Calculated properties

Crystal	Space group	Case	Method	Remark	Calculated band gap [eV]	measured
zirconium(IV) selenide (ZrSe₂)	No. 186	-	HSE06	-	1.1	ZrSe2 (1T, P-3m1): band gap = 1.1 eV
Nb1 Si1 Zr1	No. 62	-	r2SCAN	-	0.0	-
Mg2Ta2O7	C2/m	-1.5% uniaxial strain along [100], other dimensions held	PBEsol	-	3.7	-
Ga3 Ge1 Nb2	No. 12	-	r2SCAN	-	0.0	-
simple cubic elemental silicon	-	+2.25% (001) biaxial strain	AM05	-	0.0	unstrained Si (crystalline, Fd-3m): band gap = 1.1 eV
TiSi3C4	P3m1	-	HSE06	-	1.7	-
Cd2 Cu4 S2 Se6 Si1 Sn1	No. 8	uniaxially strained by +2% along [001]	r²SCAN0	-	2.1	-
Pd3 S1	No. 63	-2% (010) biaxial strain	HSE06	-	0.0	-
Ir3 Ru1	No. 65	-	vdW-DF3-opt2	-	0.0	-
Fe1 Ge1 O2	No. 129	-	PBEsol+DMFT	not the ground state	1.1	-
Cu3 Dy3 Sb4	No. 220	-	HSE06	4f levels left out	0.6	-
H9 P1 Si3	No. 14	-	HSE06	-	5.1	-